Crystal	Space group	Method	Remark	Result
PtGeSe4	C2/m, monoclinic	r²SCAN+rVV10	-	Pt root mean square displacement (1D RMSD) at 298 K 0.072 Å; Ge root mean square displacement (1D RMSD) at 298 K 0.090 Å; Se root mean square displacement (1D RMSD) at 298 K 0.086 Å
Pmmn Cu3Sn(100) on Cmc21 Gd3GaO6(110)	-	r²SCAN+rVV10 with HSE06 band edges	this method failed a lab check: a barrier's change between two metals on one substrate; 4f levels left out	Schottky barrier height for electrons 2.25 eV; Schottky barrier height for holes 3.08 eV
La4GeSbS2	P2/m, monoclinic	r²SCAN+rVV10	-	bare plasma frequency ω_pl 3.16 eV; r.m.s. Fermi speed 6.21 ×10⁵ m/s; figure of merit ρ_0λ 30.7 ×10⁻¹⁶ Ω m²; ω_p,min 3.07 eV; largest principal value of ω_p 3.23 eV; product of bulk resistivity and mean free path (ρ_0λ) along the optimal axis 29.3 ×10⁻¹⁶ Ω m²
Nb2C	P-3m1, trigonal	OFR2	doubtful	average Fermi velocity 2.865 10⁵ m/s